| Crystal | Symmetry | Case | Functional | Result |
|---|---|---|---|---|
| Sr2Ca2AsBiO | I4mm | +3% (110) biaxial strain, out-of-plane dimension fixed | PET-OMat-S+D3(BJ) (machine-learned potential) | energy difference ΔE with respect to the unstrained lattice 16.22 meV per atom; average in-plane stress (tensile positive) 3.063 GPa |
| magnesium selenate (MgSeO4) | I-4 | (001) plane strained biaxially by +0.75% | SevenNet-l3i5+D3(BJ) (machine-learned potential) | energy difference ΔE with respect to the unstrained lattice 0.066 meV per atom; average in-plane stress (tensile positive) 0.080 GPa |
| ilmenite-type nickel titanate | - | uniaxially strained by +2% along [0001], zero transverse strain | MACE-MPA-0 (machine-learned potential) | energy difference ΔE with respect to the unstrained lattice 3.479 meV per atom; uniaxial stress (tension positive) 5.329 GPa |
| ZrPd2Cu | I4/mmm | -4.5% biaxial strain in the (110) plane, other dimensions held | SevenNet-l3i5 (machine-learned potential) | energy difference ΔE with respect to the unstrained lattice 76.99 meV per atom; average in-plane stress (tensile positive) -18.40 GPa |
| Rb2LiAsF6 | Fm-3m | -2.4% uniaxial strain along [001] | r2SCAN+D3(BJ) | energy difference ΔE with respect to the unstrained lattice 1.802 meV per atom; uniaxial stress (tension positive) -1.364 GPa |
| AgLi3Cl4 | R3m | (0001) plane strained biaxially by +1% | DFT (r2SCAN) | energy difference ΔE with respect to the unstrained lattice 0.491 meV per atom; average in-plane stress (tensile positive) 0.357 GPa |
| Li4RaSb2 | R-3m | -1% biaxial strain in the (0001) plane | PET-MAD-S 1.6 (machine-learned potential) | energy difference ΔE with respect to the unstrained lattice 1.154 meV per atom; average in-plane stress (tensile positive) -0.723 GPa |
| Pd8Mn | I4/mmm | (110) plane strained biaxially by -1% | PET-OMat-S (machine-learned potential) | energy difference ΔE with respect to the unstrained lattice 1.211 meV per atom; average in-plane stress (tensile positive) -1.347 GPa |
| Co3Ag3Mo2 | Amm2 | +1.5% axial strain in the [010] direction | EAM (force field) | energy difference ΔE with respect to the unstrained lattice 1.258 meV per atom; uniaxial stress (tension positive) 1.752 GPa |
| AuLaS2 | P21/m | +1.2% axial strain in the [100] direction | DFT (PBEsol) | energy difference ΔE with respect to the unstrained lattice 0.572 meV per atom; uniaxial stress (tension positive) 0.485 GPa |
| Ga4TeS3 | P3m1 | (0001) plane strained biaxially by -1.5% | PET-MAD-S 1.6+D3(BJ) (machine-learned potential) | energy difference ΔE with respect to the unstrained lattice 4.061 meV per atom; average in-plane stress (tensile positive) -1.908 GPa |